{"formula": "CsRa2Nb3O10", "sg": "P4/mmm", "xc": "r²SCAN", "mean net atomic charge of Cs from Bader analysis [e]": 0.91, "mean net atomic charge of Ra from Bader analysis [e]": 1.63, "mean net atomic charge of Nb from Bader analysis [e]": 2.80, "mean net atomic charge of O from Bader analysis [e]": -1.26}
{"formula": "LaCeMo2O8", "sg": "I-4", "xc": "r2SCAN+U", "La 5d electron count per atom (filled states)": 1.1, "occupied La 5d band center relative to the valence band maximum [eV]": -5.47, "La 4f electron count per atom (filled states)": 0.2, "occupied La 4f band center relative to the valence band maximum [eV]": -4.47, "Ce 5d electron count per atom (filled states)": 1.1, "occupied Ce 5d band center relative to the valence band maximum [eV]": -5.49}